Calculated properties

Cd₂Mg₂CsAs₃ [#47], cadmium-site indium (In_{Cd}), sublattice concentration 1/8 by HSE (remark: doubtful: it includes the strain energy of another functional's geometry) → substitution energy E_sub 0.82 eV
monoclinic indium germanate, indium-site phosphorus (P_{In}), sublattice concentration 1/6 by r²SCAN+D3(BJ) → substitution energy E_sub 2.90 eV